First-principles data

With PBEsol, we obtain for lithium metagermanate (space group Cmc2$_1$, #36) (remark: without LO-TO splitting) a highest Γ-point phonon frequency of 782 1/cm.
Calculations on TbAuSn (space group P63mc) with HSE06 yield an a-axis electrical conductivity per relaxation time σ/τ of the undoped material at room temperature of 71 ×10¹⁸ per Ω m s, an a-axis electrical conductivity per relaxation time σ/τ of the undoped material at 600 K of 73 ×10¹⁸ per Ω m s, an a-axis electrical conductivity per relaxation time σ/τ of the undoped material at 900 K of 76 ×10¹⁸ per Ω m s, an intrinsic c-axis conductivity per unit relaxation time (σ$_c$/τ) at room temperature of 24 ×10¹⁸ per Ω m s, an intrinsic c-axis conductivity per unit relaxation time (σ$_c$/τ) at T = 600 K of 26 ×10¹⁸ per Ω m s and an intrinsic c-axis conductivity per unit relaxation time (σ$_c$/τ) at T = 900 K of 28 ×10¹⁸ per Ω m s.
With r2SCAN, we obtain for a neutral Se self-interstitial (Se$_{i}$) in Pd$_5$Se$_8$ (space group I-4m2, #119) (26-atom cell) a near-Fermi-level density of states (DOS, window half-width ≈ 0.4 eV) of 0.411 states/eV per atom.
With r2SCAN, we obtain for Pd$_5$AuGa$_6$ (space group Cmmm, #65) a D(E$_F$) with spin-orbit interaction of 0.29 per eV per atom.
With r2SCAN, we obtain for SrTiSi$_2$O$_7$ (space group Cmcm, #63) a total (electronic + ionic) dielectric constant of 9.6.
With r2SCAN, we obtain for a (13-1)-oriented surface of Cr$_3$Al$_2$Ge$_4$ (space group C2, #5) a surface energy γ of 1.11 J m⁻².
With r2SCAN, we obtain for Ba$_6$PtCuAu$_2$ (space group R3, #146) an electric field gradient V$_{zz}$ at Cu of 0.05 ×10²¹ V/m², an electric field gradient asymmetry η at the copper nucleus of 0.00, a Cu quadrupolar coupling constant C$_Q$ (absolute value) of 0.243 MHz and a Cu NQR frequency ν$_{NQR}$ (highest line) of 0.122 MHz.
Calculations on SrIr$_2$Sb$_2$ (space group P4/nmm, #129) with r2SCAN yield a cell volume per atom of 22.1 Å^3/atom.
With r2SCAN, we obtain for ZnInPS (space group R3m, #160) a S quadrupolar coupling constant C$_Q$ (absolute value) of 1.09 MHz and a S NQR frequency ν$_{NQR}$ (highest line) of 0.546 MHz.
Calculations on Ni2Pt8Ga (space group C2/m) with r2SCAN yield a saturation magnetic polarisation J$_s$ of 0.26 T and a spin polarization ratio at the Fermi level of -22 %.
With rVV10, we obtain for YOBr (space group R-3m) a cell volume per atom of 21.3 Å^3/atom.
Calculations on ZrSi$_2$O$_6$ (space group P-31m, #162) with PBEsol yield an effective mass of electrons of 0.99 mₑ.